First-principles data

monoclinic CoMnSe4 (cobalt manganese selenide) (P2/m) by r2SCAN (remark: the magnetic order is undecided) → total magnetic moment per formula unit 2.34 μB
rhombohedral EuHfSb2 (europium hafnium antimonide) (R-3m) by r²SCAN+rVV10 → total spin moment 0.00 μB/formula unit
tetragonal LaTh3Co8 intermetallic (P-4m2) by r2SCAN → magnetic moment 8.58 μB per formula unit
orthorhombic Pt2Rh3Au4 intermetallic (Fmm2) by SCAN (remark: doubtful: the run may have ended in a false, metastable or unconverged electronic or spin state) → net magnetic moment 0.00 μB/formula unit
VO2 (I4/m) by HSE06 (remark: other calculations of this phase find no net moment) → net magnetic moment 1.00 μB per formula unit
Fe3AuAlB7 (Pm) by PBE → total spin moment 0.00 μB/formula unit
rhombohedral LiVMoF6 (lithium vanadium molybdenum fluoride) (R3) by r²SCAN+U → magnetic moment 0.00 μB per formula unit
SrAgAsO4 (Cmcm) by HSE06 → magnetic moment per formula unit 0.00 μB
tetragonal CoPd4In5 intermetallic (P4/mmm) by r2SCAN (remark: another spin order may be lower) → total spin moment 1.09 μB per formula unit
orthorhombic TlSrI3 (thallium strontium iodide) (Cmcm) by rev-vdW-DF2 → total spin moment 0.00 μB per formula unit
orthorhombic ZnIn2SiN4 (Pna21) by r2SCAN → total magnetic moment per formula unit 0.00 μB
cubic Ti6CSb2N (Fm-3m) by PBE → magnetic moment 3.6 μB per formula unit
Mg2V4O9 (C2/c) by r²SCAN+U → total spin moment per formula unit 0.00 μB
Ta2Rh5Sn (P4/mmm) by PBE → total magnetic moment 0.00 μB/formula unit
tetragonal ScAu2 intermetallic (I4/mmm) by r2SCAN → magnetic moment per formula unit 0.00 μB
CrMn2I6 (C2/m) by HSE06 (remark: other calculations of this phase find no net moment) → magnetic moment 14.00 μB per formula unit
orthorhombic Rb2WF7 (rubidium tungsten fluoride) (Pmn21) by r²SCAN+U → net magnetisation 1.0 μB per formula unit
monoclinic KLi2Pu2O7 (potassium lithium plutonium oxide) (C2/m) by r2SCAN → magnetic moment per formula unit 0.00 μB
orthorhombic Cr2Co2NiPt3 intermetallic (Fmmm) by r2SCAN (remark: doubtful: the cell isn't fully relaxed; another spin order may be lower) → net moment 11.20 μB/formula unit
trigonal Sr3Mg8Mn(PO4)8 (P-3) by PBE0 (remark: the magnetic order is undecided) → total spin moment per formula unit 5.00 μB
triclinic La4CoMn3O12 (lanthanum cobalt manganese oxide) (P-1) by r²SCAN+U → net magnetisation 14.0 μB per formula unit
trigonal HgZnF3 (mercury zinc fluoride) (P-31m) by r2SCAN → net magnetic moment 0.00 μB/formula unit
tetragonal Ba2CrS3 (barium chromium sulfide) (P4/nmm) by r2SCAN → magnetic moment 4.00 μB/formula unit
monoclinic KCaAgSnO4 (P21/c) by r²SCAN+rVV10 → total spin moment per formula unit 0.00 μB